Computed values

Zr5AlPb2 (space group I4/mcm, No. 140), (100) surface plane
functional: r²SCAN
work function Φ: 4.06 eV

beta-TaON (space group P21/c), interstitial N
functional: r2SCAN with HSE06 band edges
remark: further charges may be stable
ZPL of the conduction-band-to-defect transition (initial charge state 0): 1.77 eV
lattice relaxation energy for electron capture by the 0 charge state: 0.71 eV
mean phonon energy of the q → q − 1 electron-capture transition with q = 0: 80 meV
lower bound on the HR factor for electron capture at charge 0: 8.9
classical electron capture barrier ΔEb (initial charge 0): 0.39 eV
emission peak energy for radiative electron capture in charge state 0: 1.06 eV